First-principles data

SnGe3S2Se2 in R3m was studied in SG4, where its unit-cell volume (hexagonal axes, 24 atoms) equals 508.3 Å³.
SnThTe3 in P2_1/m was studied in MS1, where its unit-cell volume equals 335.9 Å³ and its number of formula units Z equals 2.
ellisite (Tl3AsS3) in R3m was studied in PET-OMat-S (machine-learned potential), where its unit-cell volume (hexagonal axes) equals 613.7 Å³ and its number of formula units Z equals 3.
Ga4Ta2ScYAs4 in C222 was studied in GGA-PBEsol, where its unit-cell volume (24 atoms) equals 413.4 Å³.
NiPd in R-3m was studied in SevenNet-0 (machine-learned potential), where its unit-cell volume (hexagonal axes, Z = 3) equals 80.65 Å³ and its volume per atom equals 13.44 Å³.
W3Ta2Hf in R3m was studied in r²SCAN, where its unit-cell volume (hexagonal axes) equals 325.4 Å³ and its number of formula units Z equals 3.
TaMn3Na3Se8 in R-3m was studied in r²SCAN, where its unit-cell volume (hexagonal axes, Z = 3) equals 1036 Å³.
Within r²SCAN, cubic Hf3N4 in I-43d is found to have a unit-cell volume of 301.8 Å³ and a number of formula units Z of 4.
Within r²SCAN, Ga3Ba5 in I4/mcm is found to have a unit-cell volume (32 atoms) of 1299 Å³ and a volume per atom of 40.59 Å³.
Within AM05+SOC, IrSrRbH6 in F-43m is found to have a unit-cell volume of 493.8 Å³ and a number of atoms in the cell of 36.
VNaCsF2Br4 in I-4m2 was studied in GGA-PBEsol, where its unit-cell volume equals 509.8 Å³, its number of atoms in the cell equals 18 and its volume per atom equals 28.32 Å³.
Within r²SCAN+rVV10, BiNi3La3 in P6_3/m is found to have a unit-cell volume of 339.8 Å³ and a number of atoms in the cell of 14.
Within SevenNet-l3i5+D3(BJ) (machine-learned potential), AlGaAg2S4 in Aem2 is found to have a unit-cell volume of 683.6 Å³, a number of formula units Z of 4 and a volume per atom of 21.36 Å³.
Pd3SrAs2 in C2/m was studied in r²SCAN, where its unit-cell volume (24 atoms) equals 458.6 Å³.
TaTiSi2 in Immm was studied in GGA-PBE, where its unit-cell volume (8 atoms) equals 122.3 Å³.
Within r²SCAN, Zr6RhCu5 in Cmmm is found to have a unit-cell volume of 416.6 Å³ and a number of formula units Z of 2.
Within GGA-PBEsol, Sn2Zn3CdO8 in Imm2 is found to have a unit-cell volume of 343.5 Å³ and a number of formula units Z of 2.
Hg2SiO4 in I4_1/a was studied in r²SCAN+U, where its unit-cell volume (Z = 4) equals 496.4 Å³.
Within HSE, Ga2Ir3Sr in P6/mmm is found to have a unit-cell volume (Z = 1) of 106.0 Å³.
MgAgKSeS in P-1 was studied in r²SCAN, where its unit-cell volume equals 270.7 Å³, its number of atoms in the cell equals 10 and its volume per atom equals 27.07 Å³.
KZn(CO3)F in P-6 was studied in r²SCAN, where its unit-cell volume (7 atoms) equals 90.65 Å³.
Within MACE-MPA-0 (machine-learned potential), PtCo2Pd5 in Pm is found to have a unit-cell volume (Z = 1) of 116.0 Å³ and a volume per atom of 14.50 Å³.
CuNi4CoW2 in P4/mmm was studied in PET-OMat-S (machine-learned potential), where its unit-cell volume (8 atoms) equals 97.02 Å³ and its volume per atom equals 12.13 Å³.
Within Stillinger-Weber (force field), zinc-blende CdS in F-43m is found to have a unit-cell volume (Z = 4) of 198.7 Å³.